DFT results

Cu2InAlS4 (space group I-4, #82), Al antisite on the In site (Al_In), at the chemical potential limit most favorable to the defect / r²SCAN with HSE06 band edges / formation energy with Fermi level at valence band top (charge 0) 0.06 eV
NaSmSe2 (space group R-3m), Sm vacancy, in the growth that favours it most / r²SCAN+rVV10 with HSE06 band edges (remark: further charges may be stable) / formation energy with Fermi level at valence band top (charge -3) 5.58 eV
HfAs8O18 (space group C2/c), Cl on O's site, site 8f at 0.2 0.44 0.56, in the growth that favours it most / r²SCAN with HSE06 band edges / formation energy with Fermi level at valence band top (charge +1) -0.24 eV / formation energy with Fermi level at valence band top (charge -1) 4.49 eV
YAG (Y3Al5O12) (space group Ia-3d), N on O's site, in the growth that favours it most / r²SCAN with HSE06 band edges / formation energy with Fermi level at valence band top (charge +3) -1.35 eV / formation energy with Fermi level at valence band top (charge +2) -0.69 eV / formation energy with Fermi level at valence band top (charge 0) 2.41 eV / formation energy with Fermi level at valence band top (charge -1) 5.26 eV
Ti2SnO6 (space group P-31m, #162), Cl-for-O substitution (Cl_O), at the chemical potential limit most favorable to the defect / r²SCAN with HSE06 band edges (remark: further charges may be stable) / formation energy with Fermi level at valence band top (charge 0) 2.86 eV
2H-WSe2 (space group P6_3/mmc, #194), Nb-for-W substitution (Nb_W), at the chemical potential limit most favorable to the defect / r²SCAN+rVV10 with HSE06 band edges / formation energy with Fermi level at valence band top (charge 0) 0.31 eV / formation energy with Fermi level at valence band top (charge -1) 0.40 eV
YF3 (space group P63/m), Ti on Y's site, in the growth that favours it most / r²SCAN with HSE06 band edges (remark: further charges may be stable) / formation energy with Fermi level at valence band top (charge +1) -3.49 eV / formation energy with Fermi level at valence band top (charge -1) 8.43 eV / formation energy with Fermi level at valence band top (charge -2) 18.48 eV / formation energy with Fermi level at valence band top (charge -3) 28.53 eV
AgInSeS (space group Cc), Er on Ag's site, in the growth that favours it most / r²SCAN+rVV10 with HSE06 band edges (remark: further charges may be stable) / formation energy with Fermi level at valence band top (charge +2) 0.55 eV / formation energy with Fermi level at valence band top (charge +1) 1.71 eV / formation energy with Fermi level at valence band top (charge 0) 2.92 eV